Calculated properties

formula; space group; system; theory; remark; result
Co(C4H6N8)(N3)2; P-1, #2; (010) slab, terminated by 2 N over CH2N (out of CH2N4) and N, from the bulk band edges; DFT-HSE06; -; surface electron affinity 2.74 eV
alpha-NaFeO2-type SrHfN2; R-3m; (21-34) surface, ending in SrHfN2 over SrHfN2, from the bulk band edges; DFT-r2SCAN; -; surface electron affinity 2.28 eV
α-nickel molybdate; -; (110) slab, terminated by 2 O over NiO, from the bulk band edges; DFT-HSE06; -; surface electron affinity 3.43 eV
NiGeO3; R-3, #148; (0001) slab, 9.1 Å thick; vdW-DF-cx; -; surface electron affinity 4.48 eV
BaCu2F8; C2, #5; (001) slab, terminated by F over F, from the bulk band edges; DFT-HSE06; -; surface electron affinity 7.49 eV
CuAlGeS4; I-4, #82; (001) slab, terminated by Ge over 2 S, from the bulk band edges; DFT-r2SCAN; -; surface electron affinity 3.32 eV
Ba2SnS4; Ama2, #40; (100) slab, terminated by half a layer of Ba over S, from the bulk band edges; DFT-HSE06; -; surface electron affinity 1.76 eV
TlNdTe2; R-3m, #166; (0001) slab, terminated by half a layer of Tl over Te, from the bulk band edges; DFT-HSE06; 4f levels left out; surface electron affinity 2.66 eV
sodium tetrafluoroaluminate; Cmcm, #63; (100) slab, terminated by NaAlF4 over NaAlF4, from the bulk band edges; DFT-HSE06; -; surface electron affinity 0.40 eV
Ga2TeS; -; sheet; TM; doubtful; electron affinity 3.74 eV
SrAs2O4; C2, #5; (100) slab, terminated by 2 As over 2 O, from the bulk band edges; DFT-HSE06; -; surface electron affinity 1.52 eV
Hg2SnSiP4; I-4; (110) surface, ending in P over HgSn, from the bulk band edges; DFT-r2SCAN; -; surface electron affinity 4.43 eV
monoclinic AlNbO4; C2/m; (001) surface, 12.3 Å film; HSE06@PBE; -; surface electron affinity 2.79 eV
InGa3As4; P-43m; (100) surface, ending in half a plane of Ga over 2 As, from the bulk band edges; DFT-HSE06; -; surface electron affinity 4.00 eV
K2SnSe3; P-1; (110) surface, ending in K over Se, from the bulk band edges; r2SCAN+rVV10; -; surface electron affinity 2.87 eV
PbSn3Te4; Cmmm, #65; (010) slab, terminated by Sn2Te2 over PbSnTe2, from the bulk band edges; DFT-HSE06; -; surface electron affinity 3.80 eV